{"formula": "Li2PuO4", "sg": "Pnma", "xc": "HSE06 hybrid DFT", "calculated energy band gap [eV]": 2.20}
{"formula": "LaNa3S3", "sg": "R-3", "xc": "HSE06 hybrid DFT", "calculated energy band gap [eV]": 4.12}
{"formula": "MgNpRuO₆", "sg": "#59", "xc": "r2SCAN meta-GGA", "calculated energy band gap [eV]": 0.00}
{"formula": "BaAgAuGeSe₄", "sg": "#5", "xc": "HSE06 hybrid DFT", "calculated energy band gap [eV]": 0.82}
{"formula": "WReSSe3", "sg": "Pmn21", "xc": "HISS", "calculated energy band gap [eV]": 0.00}
{"formula": "Fe4NiPd3", "sg": "C2/m", "xc": "HSE06 hybrid DFT", "calculated energy band gap [eV]": 0.00}
{"formula": "SrGa₄O₇", "sg": "#15", "xc": "r2SCAN0", "calculated energy band gap [eV]": 5.57}
{"formula": "YVO4", "sg": "P4/nbm", "xc": "RS-DDH", "calculated energy band gap [eV]": 4.00, "measured": "YVO4 (I41/amd): band gap 3.8 eV"}
{"formula": "Ag₃Cu₂PuO₆", "sg": "#12", "xc": "r2SCAN meta-GGA", "calculated energy band gap [eV]": 0.73}
{"formula": "Cs2NaRuOF5", "sg": "I4mm", "xc": "HSE06 hybrid DFT", "calculated energy band gap [eV]": 3.36}
{"formula": "ordered Ge₀.₅Si₀.₅O₂", "sg": "#43", "xc": "AM05", "calculated energy band gap [eV]": 4.59}
{"formula": "rock-salt YN", "sg": "Fm-3m", "xc": "HLE17", "calculated energy band gap [eV]": 0.74, "measured": "band gap 1.5 eV"}